First-principles data

crystal & method & remark & result \\
\hline
Al$_{0.1875}$Ga$_{0.8125}$N/gallium nitride heterojunction on a (0001) Al$_{0.0625}$Ga$_{0.9375}$N substrate & HSE06 + spin-orbit coupling & this method failed a lab check: barrier for holes & ΔE$_{v}$ (Al$_{0.1875}$Ga$_{0.8125}$N relative to GaN) -0.147 eV \\
In$_{0.4375}$Al$_{0.4375}$Ga$_{0.125}$As$_{0.25}$P$_{0.75}$/indium phosphide heterojunction on a (001) InP substrate & HSE06 + spin-orbit coupling & - & ΔE$_{v}$ (In$_{0.4375}$Al$_{0.4375}$Ga$_{0.125}$As$_{0.25}$P$_{0.75}$ relative to InP) 0.038 eV; theoretical energy gap of In$_{0.4375}$Al$_{0.4375}$Ga$_{0.125}$As$_{0.25}$P$_{0.75}$ 1.730 eV; theoretical energy gap of InP 1.384 eV \\
β-Al1.5In0.5O3/β-Ga2O3 on β-Al0.5In0.25Ga1.25O3(010) & a dielectric-dependent hybrid + spin-orbit coupling & this method failed a lab check: barrier for holes & ΔE$_{v}$ (β-Al$_{1.5}$In$_{0.5}$O$_{3}$ relative to β-Ga$_{2}$O$_{3}$) -0.233 eV \\
potassium niobate/CaZr$_{0.75}$Ti$_{0.25}$O$_{3}$ heterojunction on a (001) YScO$_{3}$ substrate & a dielectric-dependent hybrid + spin-orbit coupling & - & ΔE$_{v}$ (KNbO$_{3}$ relative to CaZr$_{0.75}$Ti$_{0.25}$O$_{3}$) 0.370 eV; theoretical energy gap of KNbO$_{3}$ 2.945 eV; theoretical energy gap of CaZr$_{0.75}$Ti$_{0.25}$O$_{3}$ 5.018 eV \\